First-principles data

At the DFT-r2SCAN level, Co2Ni2Rh [#12] shows an electronic density of states at the Fermi level N(EF) of 0.77 per eV per atom.

At the r2SCAN+rVV10 level, Rb3Bi3Te2SSe3 [#8] shows a mean atomic volume of 33.3 Å^3/atom.

At the DFT-r2SCAN level, V2Se3 [#11] shows a C11 of 109 GPa, a C12 of 35.7 GPa, a C13 of 35.4 GPa, a C22 of 132 GPa, a C23 of 39.9 GPa and a C33 of 104 GPa.

At the DFT-r2SCAN level, K3TaF8 [P63mc] shows an energy separation between the two highest valence bands of 0.42 eV.

At the DFT-HSE06 level, Rb2Li2GeO4 [#2] shows a calculated smallest direct gap of 5.37 eV and a bandgap calculated with spin–orbit coupling (SOC) of 5.29 eV.

At the DFT-r2SCAN level, Ca2PbZrO6 [R3] shows a principal EFG component Vzz at the Pb site of 5.91 ×10²¹ V/m², a (Vxx − Vyy)/Vzz at the Pb site of 0.00, a principal EFG component Vzz at the Zr site of 2.49 ×10²¹ V/m², a (Vxx − Vyy)/Vzz at the Zr site of 0.00, a magnitude of e²qQ/h at the Zr site of 10.6 MHz and a maximum zirconium nuclear quadrupole resonance (NQR) frequency of 3.18 MHz.

At the WC level, Zr2VCu3 [R-3m] shows a DOS near EF (about ±0.4 eV) of 1.141 states/eV per atom, a near-EF spin polarization of 0.62 % and a maximum local spin moment of 1.001 μB.

At the DFT-r2SCAN level, VCo4Ni2 [#1] shows a ρλ along the worst axis of 18.7 ×10⁻¹⁶ Ω m² and a transport spin polarization of 25 %.

According to PET-OMAD-S (machine-learned potential), HfNi5 [#65] (biaxially strained by +3% in the (100) plane, cell otherwise fixed) (remark: without LO-TO splitting) has a highest Γ-point phonon frequency of 236 1/cm.

According to r2SCAN+U, K3Ca2NpO6 [#12] has a net magnetization of 0.17 μB per atom.

At the r2SCAN + SOC level, Co2Rh3Ir3 [Immm] shows an orbital moment μL of Co for spins parallel to the c axis of 0.073 μB and a Co orbital moment for magnetization along the a axis of 0.087 μB.

At the DFT-r2SCAN level, ScRhGa [#189] shows a magnitude of e²qQ/h at the Ga site of 7.69 MHz and a maximum gallium nuclear quadrupole resonance (NQR) frequency of 4.19 MHz.

At the GAM level, Ti2MoPt [P4/mmm] shows a mean atomic volume of 15.8 Å^3/atom.

According to DFT-PBEsol, Ga2SeTe2 [Imm2] (remark: doubtful) has a static dielectric constant of 13.6.

At the MACE-MPA-0 (machine-learned potential) level, ScInBiO2 [#107] (remark: without LO-TO splitting) shows a highest Γ-point phonon frequency of 534 1/cm.

According to DFT-HSE06, B4NAs2Sb [#121] (pressure: 0.5 GPa) has a calculated electronic band gap of 1.88 eV.

According to HSE06+D3(BJ), HfPt3S8 [#164] has a calculated lowest direct band-gap energy E_dir of 1.585 eV and a hole conductivity effective mass (directional harmonic mean) of 0.844 m_e.

At the r2SCAN+U level, KZnCrF6 [#163] shows a max. phonon frequency of 588 1/cm, an average phonon wavenumber of 273 1/cm, a Debye characteristic temperature from the first moment of the phonon spectrum of 524 K, a largest gap in the vibrational density of states (VDOS) of 54 1/cm, an E_ZPE of 50.8 meV/atom and a specific heat at constant volume at 298 K of 0.700 kJ/(kg K).

According to DFT-r2SCAN, Mg2InTaO6 [#146] has a mean atomic volume of 11.2 Å^3/atom.

According to DFT-r2SCAN, stannite Cu2HgGeS4 [I-42m] has an ε_inf of 10.5, an ionic dielectric constant ε_ion of 4.82, a RI of 3.25, a birefringence of 0.063, a reflectivity below the band gap of 0.280 and an electronic polarizability volume of 28.9 Å³ per formula unit.

At the DFT-r2SCAN level, Na2SO4 [Cmcm] shows a C11 of 88.7 GPa, a C12 of 15.0 GPa, a C13 of 32.6 GPa, a C22 of 97.1 GPa, a C23 of 30.6 GPa and a C33 of 105 GPa.

At the r2SCAN with HSE06 band edges level, a Ca-on-Ga antisite (Ca_Ga) in Ca6GaN5 [#193] (at the chemical potential limit most favorable to the defect) shows an E_form at the VBM (q = +2) of 1.71 eV, an E_form at the VBM (q = +1) of 2.91 eV, an E_form at the VBM (q = 0) of 3.31 eV and an E_form at the VBM (q = -1) of 4.13 eV.

According to r2SCAN+rVV10, C9H6DyN3O7 [#2] has a formation energy from the elements of -0.85 eV atom⁻¹.

At the r2SCAN+U level, CeHfF7 [#4] shows a mean atomic volume of 17.0 Å^3/atom.